Task: estimate the r2SCAN+rVV10 result for Sr(ClO2)2 in Ccce.
Answer: total magnetic moment 0.00 μB per formula unit

Q: What does r2SCAN give for CsCu4S3 in P4/mmm, No. 123?
A: The total magnetic moment per formula unit is 0.00 μB.

Task: estimate the r2SCAN+U result for Na3Cr(BO3)(PO4) in P21/m, No. 11.
Answer: net magnetic moment 0.00 μB per formula unit

Task: estimate the rev-vdW-DF2 result for LiErS2 in P-3m1, No. 164 (remark: 4f moments left out).
Answer: total magnetic moment 0.00 μB/formula unit

Q: What does r2SCAN give for Sc3CO2 in I4/mmm?
A: The magnetic moment is 0.00 μB/formula unit.

Q: What does r2SCAN give for Y3Mn2Sb3O14 in R-3m?
A: The magnetic moment is 0.00 μB per formula unit.

Task: estimate the rev-vdW-DF2 result for cubic spinel CdCr2O4 (remark: in its own antiferromagnetic order).
Answer: net magnetic moment 0.00 μB/formula unit

Task: estimate the HSE06 result for MgCd2BeS4 in C2221, No. 20.
Answer: M_tot 0.00 μB per formula unit

Task: estimate the r2SCAN result for Ta2CoSi2 in C2/m.
Answer: net magnetic moment 0.00 μB per formula unit

Task: estimate the HSE06 result for LiY2CuSe4 in Pm, No. 6.
Answer: magnetic moment per formula unit 0.00 μB

Task: estimate the optPBE-vdW result for Rh2NiSn in Fm-3m, No. 225.
Answer: magnetic moment per formula unit 0.96 μB

Q: What does optB86b-vdW give for SrSeO3 in P21/m, No. 11?
A: The total spin moment is 0.00 μB per formula unit.

Q: What does PBEsol give for ThCu2Si2 in I4/mmm, No. 139?
A: The net magnetic moment is 0.00 μB/formula unit.

Task: estimate the r2SCAN result for Sr2CuAuO4 in P4/mmm, No. 123.
Answer: M_tot 0.27 μB per formula unit

Task: estimate the r2SCAN result for LiGa3Al6SnAs10 in R3m, No. 160.
Answer: total spin moment 0.00 μB/formula unit

Q: What does r2SCAN+rVV10 give for Li2MnAgB4 in P-6m2, No. 187 (remark: the magnetic order is undecided)?
A: The total spin moment is 2.6 μB per formula unit.

Task: estimate the r2SCAN+rVV10 result for rock-salt BaO in Fm-3m.
Answer: total spin moment per formula unit 0.00 μB

Q: What does r2SCAN give for ScTi2Mn in Cmcm?
A: The total magnetic moment per formula unit is 1.14 μB.

Task: estimate the HSE06 result for RbVF3 in Pm-3m, No. 221.
Answer: total magnetic moment per formula unit 0.00 μB

Task: estimate the r2SCAN+rVV10 result for Cs2HgSnSe4 in P2/c, No. 13.
Answer: magnetic moment per formula unit 0.00 μB

Q: What does r2SCAN give for MoMnCo21B6 in F-43m, No. 216?
A: The net moment per formula unit is 30.13 μB.

Task: estimate the HSE06 result for Pd7Fe in Fm-3m.
Answer: total magnetic moment 5.93 μB/formula unit

Task: estimate the PBE result for CsKMnH6 in F-43m (remark: another spin order may be lower).
Answer: total spin moment 3.00 μB per formula unit

Q: What does r2SCANh give for BiIn2FeO6 in R3, No. 146 (remark: not the ground state)?
A: The magnetic moment is 5.0 μB/formula unit.